Calculations on MnNi₆Pt (Fm3̄m, #225) with SevenNet-l3i5 (machine-learned potential) yield a unit cell volume (Z = 4) of 371.8 Å³. With PET-OMat-S (machine-learned potential), we obtain for CrO₆OsTl (P312, #149) a unit cell volume of 134.8 Å³, a number of formula units Z of 1 and a volume per atom of 14.98 Å³. Calculations on AlBaPd (P2₁3, #198) with r²SCAN yield a unit cell volume (Z = 4) of 333.1 Å³. With r2SCAN+rVV10, we obtain for BaS₃Sr₂ (P3̄m1, #164) a unit cell volume of 173.8 Å³ and a number of formula units Z of 1. Calculations on AlCoCu₂ (R3m, #160) with EAM (force field) yield a unit-cell volume (hexagonal axes) of 153.5 Å³ and a number of atoms in the cell of 12. With PET-OMat-S (machine-learned potential), we obtain for Sr2FeWO6 (Fm-3m) a volume of the conventional unit cell of 518.1 Å³ and a number of atoms in the cell of 40. With PBE, we obtain for α-quartz GeO2 (P3221) a unit cell volume of 129.3 Å³, a number of formula units Z of 3 and a volume per atom of 14.36 Å³. Calculations on delafossite CuGaO₂ (R3̄m, #166) with r²SCAN yield a volume of the conventional unit cell (hexagonal axes) of 130.6 Å³, a number of formula units Z of 3 and a volume per atom of 10.89 Å³. Calculations on B₂MoZr₂ (P4/mbm, #127) with r²SCAN yield a volume of the conventional unit cell (Z = 2) of 137.5 Å³. With PBE+D3, we obtain for 2H-Ag a unit cell volume (2 atoms) of 33.59 Å³. Calculations on EuGeKS₄ (P2₁, #4) with PBE+D3 yield a unit cell volume of 351.8 Å³ and a number of atoms in the cell of 14. Calculations on CuHfSnO5 (P212121) with r2SCAN+rVV10 yield a unit cell volume of 383.4 Å³ and a number of formula units Z of 4. Calculations on spessartine (Al₂Mn₃O₁₂Si₃) with r2SCANh yield a unit cell volume (160 atoms) of 1554 Å³ and a volume per atom of 9.710 Å³. With r²SCAN, we obtain for AgNaPdSe₂ (Cmc2₁, #36) a cell volume V of 418.0 Å³, a number of formula units Z of 4 and a volume per atom of 20.90 Å³. With PBE, we obtain for matlockite-type BrFSr a volume of the unit cell (6 atoms) of 136.0 Å³. With rev-vdW-DF2, we obtain for As₂P₂Si₂W (R3m, #160) a volume of the conventional unit cell (hexagonal axes, 21 atoms) of 420.0 Å³ and a volume per atom of 20.00 Å³. Calculations on Cd₃Se₄Zn (Cm, #8) with LDA yield a unit cell volume of 413.7 Å³ and a number of formula units Z of 2. With LDA, we obtain for Pb₂SeTe (P4/mmm, #123) a unit cell volume of 119.8 Å³ and a number of formula units Z of 1. With PBEsol, we obtain for Ag₂Na (Fd3̄m, #227) a unit-cell volume (24 atoms) of 483.3 Å³. Calculations on Se₄Te₂V₃ (P3m1, #156) with r2SCAN+rVV10 yield a cell volume (Z = 1) of 206.4 Å³. With PBE, we obtain for BBa₂InSe₅ (Pmc2₁, #26) a volume of the conventional unit cell (Z = 2) of 554.4 Å³ and a volume per atom of 30.80 Å³. With r²SCAN, we obtain for BaTi3Bi5 (P6/mmm) a volume of the unit cell (Z = 1) of 262.3 Å³. Calculations on LiS (Fm3̄m, #225) with r2SCAN+D3(BJ) yield a conventional cell volume (8 atoms) of 122.8 Å³ and a volume per atom of 15.35 Å³. With MACE-MPA-0 (machine-learned potential), we obtain for MnPd2Ga (I4/mmm) a cell volume V of 119.5 Å³ and a number of atoms in the cell of 8.